DFT results

- Ti (space group I4/mmm): DFT-r2SCAN cell volume (2 atoms) 34.44 Å³, volume per atom 17.22 Å³
- Mo3Ta (space group Cmmm): PET-MAD-S 1.6 (machine-learned potential) unit-cell volume (8 atoms) 130.0 Å³
- ordered Sn0.0625Si0.25Ge0.6875 (space group Pm): DFT-PBEsol unit cell volume (16 atoms) 362.4 Å³
- PdZrBa2O6 (space group Fm-3m): PET-OMat-S+D3(BJ) (machine-learned potential) conventional cell volume (Z = 4) 554.7 Å³
- PdAu3 (space group I4/mmm): DFT-r2SCAN conventional cell volume (Z = 2) 134.6 Å³
- FrSbO3 (space group R-3): HSE06+D3 cell volume V (hexagonal axes) 617.4 Å³, number of formula units Z 6, volume per atom 20.58 Å³
- ordered Mg0.25Cd0.5Hg0.25Se (space group Cm): PET-MAD-S 1.6 (machine-learned potential) conventional cell volume 454.3 Å³, number of atoms in the cell 16
- ordered Cs0.5Na0.5AsO3 (space group C2): DFT-r2SCAN conventional cell volume (20 atoms) 386.4 Å³, volume per atom 19.32 Å³
- HgAg5Ti (space group P4/mmm): DFT-r2SCAN volume of the conventional unit cell (7 atoms) 137.9 Å³
- Ag3Co (space group I4/mmm): DFT-HSE06 (remark: not the ground state) volume of the unit cell 133.4 Å³, number of atoms in the cell 8, volume per atom 16.68 Å³
- strontium gallate (space group P21): MACE-MPA-0 (machine-learned potential) cell volume V 426.2 Å³, number of atoms in the cell 28, volume per atom 15.22 Å³
- γ-manganese(II) selenide: DFT-r2SCAN volume of the conventional unit cell 100.1 Å³, number of formula units Z 2